According to GGA-PBEsol, ordered LiVSe2.5S0.5 (P1, #1) (remark: doubtful: it relaxed to a cell whose proportions differ from the given one's by over 8%) has a mean electronic relative permittivity of 9.094 and a long-wavelength refractive index (mean over directions) of 3.016.
According to GGA-PBEsol, ordered Si1.5Ge1.5N4 (Cc, #9) has a mean electronic relative permittivity of 4.738 and a long-wavelength refractive index (mean over directions) of 2.177.
At the GGA-PBEsol level, CaAl2O4 (P21/m) shows a mean electronic relative permittivity of 3.315 and a long-wavelength refractive index (mean over directions) of 1.821. Experimentally, CaAl2O4 (P21/c) has a refractive index of 1.643 (at 589 nm).
According to AM05, CsLaTe2O8 (P-3m1, #164) has a mean electronic relative permittivity of 2.777, a long-wavelength refractive index (mean over directions) of 1.667 and a birefringence (extraordinary less ordinary index) of -0.030.
According to r²SCAN, Cd4Al2AsPN8 (Pm, #6) (remark: doubtful) has a mean electronic relative permittivity of 5.589 and a long-wavelength refractive index (mean over directions) of 2.364.
According to GGA-PBEsol, NaLi5Cl3Br3 (P1, #1) has a mean electronic relative permittivity of 2.620 and a long-wavelength refractive index (mean over directions) of 1.619.
At the GGA-PBEsol level, CsRbLi2Te2 (P4mm) shows a mean electronic relative permittivity of 4.714, a long-wavelength refractive index (mean over directions) of 2.171 and a birefringence (extraordinary less ordinary index) of -0.101.
At the GGA-PBEsol level, NaLi2AcP2 (P-3m1, #164) (-4.5% equibiaxial strain in (0001)) (remark: doubtful) shows a mean electronic relative permittivity of 11.47 and a long-wavelength refractive index (mean over directions) of 3.386.
According to GGA-PBEsol, Al4P2AsSb (I-4) (remark: doubtful) has a mean electronic relative permittivity of 9.751 and a long-wavelength refractive index (mean over directions) of 3.123.
At the GGA-PBEsol level, ordered In0.5Ga0.5B2N3 (Cm, #8) (remark: doubtful) shows a mean electronic relative permittivity of 5.929 and a long-wavelength refractive index (mean over directions) of 2.435.
According to GGA-PBEsol, NaLi2Au3C6 (R32) has a mean electronic relative permittivity of 5.457 and a long-wavelength refractive index (mean over directions) of 2.336.
According to r2SCAN+D4, RaSrBr4 (R-3m, #166) has a mean electronic relative permittivity of 3.071, a long-wavelength refractive index (mean over directions) of 1.753 and a birefringence (extraordinary less ordinary index) of -0.001.
At the PBEsol+D3(BJ) level, SrCa2As2 (P-3m1, #164) (+2.4% equibiaxial strain in (0001)) shows a mean electronic relative permittivity of 7.623, a long-wavelength refractive index (mean over directions) of 2.761 and a birefringence (extraordinary less ordinary index) of 0.127.
At the GGA-PBEsol level, ordered Ge0.2Si0.8C (Imm2, #44) (remark: doubtful) shows a mean electronic relative permittivity of 7.270, a mean lattice thermal conductivity at 300 K of 168.6 W/(m K), a mean lattice thermal conductivity at 300 K with a single isotope of each element of 209.1 W/(m K) and a long-wavelength refractive index (mean over directions) of 2.696.
According to GGA-PBEsol, HgPbCl6 (R-3) (remark: doubtful) has a mean electronic relative permittivity of 6.428 and a long-wavelength refractive index (mean over directions) of 2.535.
At the r²SCAN level, Fr2NaGaCl3F3 (Fmm2, #42) shows a mean electronic relative permittivity of 2.530 and a long-wavelength refractive index (mean over directions) of 1.591.
At the r²SCAN level, Lu2S2Te (Immm, #71) shows a mean electronic relative permittivity of 6.451 and a long-wavelength refractive index (mean over directions) of 2.540.
At the r2SCAN+D3(BJ) level, GaNbO4 (C2/m) shows a mean electronic relative permittivity of 4.213 and a long-wavelength refractive index (mean over directions) of 2.053.
At the GGA-PBEsol level, ordered ZnS0.6Se0.2Te0.2 (Imm2, #44) (remark: doubtful) shows a mean electronic relative permittivity of 7.056, a mean lattice thermal conductivity at 300 K of 11.27 W/(m K), a mean lattice thermal conductivity at 300 K with a single isotope of each element of 11.76 W/(m K) and a long-wavelength refractive index (mean over directions) of 2.656.
At the GGA-PBEsol level, MgZn4Te2Se3 (P1) shows a mean electronic relative permittivity of 7.486 and a long-wavelength refractive index (mean over directions) of 2.736.
According to AM05, Be4Se3O (Amm2, #38) (remark: doubtful) has a mean electronic relative permittivity of 5.747 and a long-wavelength refractive index (mean over directions) of 2.397.
At the GAM level, AlVO4 (Cmcm) (on the lattice of ScVO4) shows a mean electronic relative permittivity of 3.903 and a long-wavelength refractive index (mean over directions) of 1.976.
According to GGA-PBEsol, HfZrN2Se (C2/m) has a mean electronic relative permittivity of 10.39 and a long-wavelength refractive index (mean over directions) of 3.223.
At the HLE16 level, AsSeCl (P3m1, #156) shows a mean electronic relative permittivity of 8.469 and a long-wavelength refractive index (mean over directions) of 2.910.
According to GGA-PBEsol, CsK2Ag3C6 (C2/m, #12) (remark: doubtful: it relaxed to a cell whose proportions differ from the given one's by over 8%) has a mean electronic relative permittivity of 3.433 and a long-wavelength refractive index (mean over directions) of 1.853.
At the GGA-PBEsol level, ordered Mg0.5Zn0.5S0.75Te0.25 (Amm2, #38) (-3.6% [010] uniaxial strain, lateral dimensions fixed) (remark: doubtful) shows a mean electronic relative permittivity of 5.760 and a long-wavelength refractive index (mean over directions) of 2.400.
At the GGA-PBEsol level, Ca2SiSe2S2 (Cc, #9) shows a mean electronic relative permittivity of 5.780 and a long-wavelength refractive index (mean over directions) of 2.404.
According to SOGGA, Be2SrAs2 (P-3m1, #164) (remark: doubtful) has a mean electronic relative permittivity of 11.20 and a long-wavelength refractive index (mean over directions) of 3.347.
At the GGA-PBEsol level, TeSe3O8 (C2, #5) shows a mean electronic relative permittivity of 5.352 and a long-wavelength refractive index (mean over directions) of 2.313.
At the r2SCAN+D3(BJ) level, KAcSeTe (R3m, #160) shows a mean electronic relative permittivity of 4.880, a long-wavelength refractive index (mean over directions) of 2.209 and a birefringence (extraordinary less ordinary index) of -0.266.
According to r2SCAN+D3(BJ), AgH3NI (P21/m, #11) has a mean electronic relative permittivity of 3.784 and a long-wavelength refractive index (mean over directions) of 1.945.